SevenNet-l3i5 (machine-learned potential) predicts that SrAu2 [P6/mmm] has a volume of the unit cell (Z = 1) of 78.84 Å³ and a volume per atom of 26.28 Å³.
r²SCAN gives ZnIn₂SnSb₄ [Pmm2] a volume of the unit cell of 268.1 Å³ and a number of atoms in the cell of 8.
rev-vdW-DF2 predicts that niobium(IV) sulfide [P6₃mc] has a volume of the unit cell (6 atoms) of 116.2 Å³.
r²SCAN gives TiMo₅ [Cmmm] a volume of the unit cell of 187.4 Å³ and a number of formula units Z of 2.
r²SCAN gives AcThPaO₆ [Imm2] a volume of the unit cell of 265.5 Å³, a number of formula units Z of 2 and a volume per atom of 14.75 Å³.
SevenNet-0+D3(BJ) (machine-learned potential) gives LuTlAsCl [R3m] a volume of the unit cell (hexagonal axes, 12 atoms) of 328.9 Å³.
LAK gives SrIn₂Al₂ [Imm2] a volume of the unit cell (10 atoms) of 262.4 Å³.
vdW-DF2 gives lithium caesium sulphate [F4̄3m] a volume of the unit cell (28 atoms) of 495.0 Å³ and a volume per atom of 17.68 Å³.
GGA-PBEsol gives Ti₈C₂N₃ [C2/m] a volume of the unit cell of 301.5 Å³ and a number of formula units Z of 2.
r²SCAN gives Y3ZrO [Pm-3m] a volume of the unit cell (Z = 1) of 113.6 Å³.
PBE+U predicts that copper(II) orthovanadate [P1̄] has a volume of the unit cell (Z = 1) of 186.7 Å³ and a volume per atom of 14.36 Å³.
GGA-PBEsol gives Ba₅V₅O₁₄ [P3̄m1] (remark: doubtful) a volume of the unit cell of 337.4 Å³ and a number of atoms in the cell of 24.
r²SCAN gives BaGd2ZnO5 [Pnma] a volume of the unit cell of 514.1 Å³ and a number of formula units Z of 4.
GGA-PBE predicts that GeBiGaS₄ [I4̄m2] has a volume of the unit cell of 314.2 Å³ and a number of atoms in the cell of 14.
PBE+U predicts that Pb₂MnO₄ [P4̄2₁c] has a volume of the unit cell of 898.8 Å³ and a number of formula units Z of 8.
GGA-PBEsol gives ScGaN2 [Imma] a volume of the unit cell of 332.6 Å³ and a number of atoms in the cell of 32.